First-principles data

At the HSE level, melt-quenched amorphous Y2O3–SiO2–MgO (27.4 mol% Y2O3, 47.1 mol% SiO2, 25.5 mol% MgO) (remark: a learned potential made the glass) shows a computed gap with tail states of 5.581 eV. At the HSE level, amorphous Al39Si36Sr25 oxide (remark: a learned potential made the glass) shows a computed gap with tail states of 5.203 eV. According to HSE, melt-quenched amorphous MgO–SiO2–Al2O3–La2O3 (44.2 mol% MgO, 39.5 mol% SiO2, 8.1 mol% Al2O3, 8.1 mol% La2O3) (remark: a learned potential made the glass) has a computed gap with tail states of 5.453 eV. At the HSE level, melt-quenched amorphous Si0.53Al0.41Ti0.06O1.18N0.41 (remark: a learned potential made the glass) shows a computed gap with tail states of 3.563 eV. According to HSE, melt-quenched amorphous Si0.69Al0.31O1.25N0.4 (remark: a learned potential made the glass) has a computed gap with tail states of 4.818 eV. At the HSE level, melt-quenched amorphous Si0.42Y0.4La0.18O1.2N0.34 (remark: a learned potential made the glass) shows a computed gap with tail states of 4.357 eV. According to HSE, melt-quenched amorphous Si0.93Mg0.07O1.31N0.41 (remark: a learned potential made the glass) has a computed gap with tail states of 4.880 eV.